Computed values

Within DFT-HSE06, a C substitutional on O in non-crystalline Al2O3 (average over sites) (remark: this method missed its lab check; a learned potential made the glass) is found to have a vertical level above valence band (charge -2 to -1) of 2.80 eV and a vertical level below conduction band (charge -2 to -1) of 2.66 eV.

Within r²SCAN+rVV10, ordered Hf0.25Zr0.75S2 (space group R-3m) is found to have a mean Bader basin volume (Hf) of 12.1 Å³, a mean Bader basin volume (Zr) of 12.2 Å³ and a mean Bader basin volume (S) of 28.9 Å³.

MgNb2Rh2 (space group P4/mbm) was studied in DFT-r2SCAN, where its permittivity at 633 nm (ε1) equals 3.6 and its permittivity at 633 nm (ε2) equals 26.

Within rev-vdW-DF2, the (110) surface of PdSn (space group Pnma) (9.9 Å thick layer) (remark: doubtful) is found to have a density of states within about 0.2 eV of the Fermi level of 0.363 states/eV per atom.

Within BEEF-vdW, CsRbNiO2 (space group Cmcm) is found to have a calculated band gap of 1.22 eV.

Within HISS, Pt2Ni3Si4 (space group P3m1) (remark: doubtful: it relaxed to a cell whose proportions differ from the given one's by over 8%) is found to have a density of states within about 0.2 eV of the Fermi level of 0.231 states/eV per atom.

NaScP2S6 (space group Fdd2) was studied in DFT-r2SCAN, where its mean Bader charge (Na) equals 0.88 e, its mean Bader charge (Sc) equals 1.88 e, its mean Bader charge (P) equals 1.33 e and its mean Bader charge (S) equals -0.90 e.

Within DFT-r2SCAN, ordered Hf0.2Ti0.8Mn (space group P4/mmm) is found to have a nearest neighbours (Ti–Mn) of 2.61 Å and a nearest neighbours (Hf–Mn) of 2.89 Å.

Ca2Cu3ZnGe4 (space group P-4m2) was studied in DFT-r2SCAN, where its shear modulus equals 36.3 GPa, its Young's modulus equals 95.1 GPa, its Poisson ratio equals 0.31, its density equals 5.92 g/cm³, its hydrostatic bulk modulus equals 83.0 GPa and its universal anisotropy index equals 0.10.

LiYbW2O8 (space group P2/c) was studied in r²SCAN shifted to the HSE06 gap, where its refractive index at long wavelengths equals 1.94, its electronic permittivity equals 3.75, its refractive index at 589 nm equals 1.96, its birefringence at long wavelengths equals 0.084, its birefringence at 589 nm equals 0.089 and its Abbe number equals 55.

The O vacancy next to a Hf substitutional on In in IGZO (space group P2/m) (chemically ordered alloy) was studied in DFT-r2SCAN, where its binding energy (positive if they attract) (Hf_In(+1) + v_O(+2) → Hf_In–v_O(+3)) equals -0.46 eV and its binding energy (positive if they attract) (Hf_In(+1) + v_O(0) → Hf_In–v_O(+1)) equals -0.39 eV.

Within DFT-HSE06, the Ge vacancy next to a F substitutional on O in hexagonal germania (remark: F_O–v_Ge can rearrange into a lower defect; v_Ge can rearrange into a lower defect) is found to have a binding energy (positive if they attract) (F_O(+1) + v_Ge(-1) → F_O–v_Ge(0)) of 3.35 eV and a binding energy (positive if they attract) (F_O(+1) + v_Ge(-2) → F_O–v_Ge(-1)) of 3.68 eV.